DFT results

MgCdZn2Se4 [#121], interstitial copper by r²SCAN+rVV10 → relaxation volume of one Cu interstitial 16.9 Å^3, total magnetic moment of the cell with one extra Cu atom relative to the pristine cell 0.00 μ_B